First-principles data

[r²SCAN+rVV10] trigonal Ag2CaSrSb2 (space group P-3m1, trigonal): Ca quadrupolar coupling magnitude = 0.218 MHz, highest pure quadrupole resonance frequency of calcium = 0.047 MHz, main component V_zz of the EFG tensor at Ag = 14.4 ×10²¹ V/m², asymmetry parameter of the electric field gradient at Ag = 0.00, main component V_zz of the EFG tensor at Sb = -12.2 ×10²¹ V/m², asymmetry parameter of the electric field gradient at Sb = 0.00
[MACE-MPA-0 (machine-learned potential)] tetragonal Sn3Si5 (space group P-4m2, tetragonal), neutral Si vacancy (next to 4 Si), in the tin-rich limit, using a cell of 32 atoms: energy of formation = 2.57 eV
[r²SCAN] monoclinic AlGa2B2N5 (space group Cm, monoclinic): CBM effective mass = 0.40 mₑ
[r²SCAN+U+rVV10] trigonal SnNi7O16 (space group P-3m1, trigonal), (10-13) face, ISPIN = 1 (remark: may be polar): surface formation energy = 1.19 J/m^2
[GGA-PBEsol] orthorhombic AuBa2Se (space group Pmmn, orthorhombic), (100) face, 9.1 Å slab: surface formation energy = 0.55 J/m^2
[GFN1-xTB (tight binding)] orthorhombic PtCuNb16 (space group Cmmm, orthorhombic), biaxially strained by +2.4% in the (010) plane: volume = 18.9 A^3/atom
[r²SCAN] tetragonal lanthanum oxide fluoride (space group P4/nmm, tetragonal): maximum directional lattice thermal conductivity at 300 K from the Boltzmann transport equation with r2SCAN = 8.40 W/m-K
[HSE] hexagonal gallium mononitride, defect pair of B replacing Ga and C replacing Ga: pairing energy ((B_Ga-C_Ga) (q = +2) formed from B_Ga (q = 0) + C_Ga (q = +2), positive means attraction) = 1.04 eV, pairing energy ((B_Ga-C_Ga) (q = +1) formed from B_Ga (q = 0) + C_Ga (q = +1), positive means attraction) = 0.61 eV
[r²SCAN] TiCr2B4 (space group Immm): bare plasma frequency ω_pl = 2.84 eV, rms band velocity at the Fermi level = 2.29 ×10⁵ m/s, product of resistivity and mean free path = 15.3 ×10⁻¹⁶ Ω m², minimum unscreened plasma frequency = 2.59 eV, ħω_p (max) = 3.24 eV, ρ × λ (best axis) = 12.1 ×10⁻¹⁶ Ω m²
[r²SCAN] tetragonal GaCu4La2Si3 (space group P-4m2, tetragonal): g(E_F) = 0.35 per eV per atom
[r²SCAN] Y6Ge2PSe3 (space group C2/m): stiffness coefficient c44 = 73.5 GPa, stiffness coefficient c55 = 46.3 GPa, stiffness coefficient c66 = 42.9 GPa, stiffness coefficient c15 = 14.6 GPa, stiffness coefficient c25 = -6.8 GPa, stiffness coefficient c35 = -5.1 GPa
[HSE] Sr2In6Pb (space group P-3m1): electronic DOS in a window of about ±0.2 eV centered on the Fermi energy = 0.403 states/eV per atom